Na2TlPO4 (space group I-42m) by MACE-MPA-0 (machine-learned potential) → conventional cell volume 243.7 Å³, number of formula units Z 2
Gd2Fe3Si5 (space group P4/mnc) by r²SCAN → volume of the conventional unit cell 594.4 Å³, number of formula units Z 4
Cs2MnS2 (space group Ibam) by revPBE → volume of the conventional unit cell (20 atoms) 710.8 Å³
Ca2Cu2Ga (space group Immm) by r2SCAN+D3(BJ)-ATM → unit cell volume (Z = 2) 201.3 Å³
Ce7Ni3 (space group P63mc) by r2SCAN+D3 (remark: it relaxed far from the starting structure) → unit cell volume 449.0 Å³, number of formula units Z 2
manganese aluminum germanide (space group Amm2) by r²SCAN → unit-cell volume (Z = 4) 193.4 Å³
GaAlN2 (space group P3m1) by r²SCAN → volume of the conventional unit cell 43.58 Å³, number of formula units Z 1
LaRh2Si2 (space group I4/mmm) by r²SCAN → volume of the unit cell (10 atoms) 176.1 Å³, volume per atom 17.61 Å³
LaLu5Al2O12 (space group Cm) by GGA-PBEsol → unit cell volume (40 atoms) 508.2 Å³, volume per atom 12.70 Å³
Hf2Ag2Au (space group Cmcm) by r²SCAN → cell volume V (20 atoms) 374.2 Å³
HfTi3S7O (space group Amm2) by WC → unit cell volume 450.2 Å³, number of formula units Z 2
Tl4OSe (space group P21/m) by r2SCAN+rVV10 → volume of the unit cell (12 atoms) 343.8 Å³
Sr2HfAlO6 (space group Fm-3m) by HSE12+SOC → conventional cell volume 490.4 Å³, number of formula units Z 4, volume per atom 12.26 Å³
Si2SeS2 (space group Cc) by MACE-MPA-0 (machine-learned potential) → unit cell volume 621.2 Å³, number of formula units Z 4
Mg2HfTi2CN4 (space group R3m) by DFT-LDA → cell volume V (hexagonal axes) 300.3 Å³, number of atoms in the cell 30
MnFeCo3Ni3 (space group P-4m2) by GGA-PBEsol → cell volume V 84.82 Å³, number of atoms in the cell 8, volume per atom 10.60 Å³
TlHS (space group Pnma) by vdW-DF-cx → conventional cell volume (12 atoms) 245.2 Å³, volume per atom 20.43 Å³
BeSc(OH)5 (space group Cc) by r2SCAN+rVV10 → cell volume (Z = 4) 390.7 Å³
SnTeO4 (space group Cmmm) by SevenNet-0 (machine-learned potential) → unit cell volume 163.8 Å³, number of atoms in the cell 12
NaInGeF6 (space group F-43m) by GGA-PBE → conventional cell volume (Z = 4) 595.6 Å³
TiNb3Pd8 (space group Immm) by PET-MAD-S 1.6 (machine-learned potential) → unit-cell volume (24 atoms) 378.6 Å³
Ca4PSbO (space group I4mm) by mBEEF → volume of the unit cell (Z = 2) 342.8 Å³, volume per atom 24.48 Å³
Ti4Si3Pd (space group P4/mmm) by r²SCAN → unit cell volume (Z = 1) 116.2 Å³
BaAuO2 (space group C2/m) by r²SCAN → unit cell volume 289.3 Å³, number of formula units Z 4, volume per atom 18.08 Å³
CaMgGe (space group Pnma) by GGA-PBEsol → unit cell volume 272.6 Å³, number of formula units Z 4
calcium ferrite-type strontium indate by rVV10 → unit cell volume (28 atoms) 388.4 Å³
ZrVO3(AsO4) (space group R3) by r²SCAN → unit cell volume (hexagonal axes, 30 atoms) 546.9 Å³
cooperite (platinum monosulfide) by PET-OMat-S (machine-learned potential) → unit cell volume (Z = 2) 76.08 Å³
PdNiAlBi (space group Pmn21) by GGA-PBE → unit cell volume 140.2 Å³, number of formula units Z 2
WSi (space group P213) by GGA-PBEsol → volume of the conventional unit cell (8 atoms) 114.0 Å³, volume per atom 14.25 Å³
BeInBS4 (space group I-4) by r²SCAN → cell volume V (Z = 2) 250.6 Å³, volume per atom 17.90 Å³
C15 MgZn2 by GGA-PBEsol → cell volume (Z = 8) 381.8 Å³, volume per atom 15.91 Å³